First-principles data

Compound  Space group  Case  Functional  Remark  Result
monoclinic ordered Ge0.25Si0.75  P2/m  -  GFN1-xTB (tight binding)  -  average volume per atom 22.6 Å^3/atom
delafossite AgRhO2  -  -  HSE06  -  electronic part of the relative permittivity (εel) 7.28; optical refractive index 2.70; double refraction 0.122; R (below Eg) 0.211; αel 8.24 Å³ per formula unit
tetragonal Ga1 La3 Zn2  P4/mmm  silver replacing zinc (Ag_Zn), 1 out of 8  r2SCAN+SOC  -  ΔE_sub 0.12 eV
Na3As-type Na3P  -  -  r2SCAN with spin–orbit coupling  The undoped crystal's own electrons and holes change the coefficient by 10 μV/K or more up to 10¹⁸ per cm³ at 900 K, and the second set's often at heavier doping and lower temperature too. Those values hang on the gap, and on giving electrons and holes the same relaxation time. r2SCAN usually makes a gap too narrow. HSE06 gives these bands a gap of 1.08 eV  undoped conductivity σ divided by scattering time τ at 600 K 0.00072 ×10¹⁸ per Ω m s; undoped conductivity σ divided by scattering time τ at 900 K 0.030 ×10¹⁸ per Ω m s
monoclinic Ni5 O8  C2/m  -  r2SCAN+U  -  VB1–VB2 splitting in the spin channel of the VBM 0.03 eV
tetragonal Pd2 Sr1 Zn2  I4/mmm  -  r²SCAN  -  average QTAIM atomic volume of Sr 18.7 Å³; average QTAIM atomic volume of Pd 23.1 Å³; average QTAIM atomic volume of Zn 16.8 Å³
hexagonal Ag7 Al12 Ca2  P-6  -  r²SCAN  -  CIE L* 86; color coordinate a* -1; color parameter b* -2; chroma C* 2
orthorhombic Au2 Ba3 Ga2  Immm  -  r²SCAN  -  unscreened plasma frequency 2.94 eV; rms electron group velocity at EF 4.40 ×10⁵ m/s; resistivity–mean free path product (ρλ) 27.0 ×10⁻¹⁶ Ω m²; minimum plasma energy ħω_p 2.52 eV; highest plasma frequency ωp in any direction 3.61 eV; resistivity–mean free path product along the best axis 19.4 ×10⁻¹⁶ Ω m²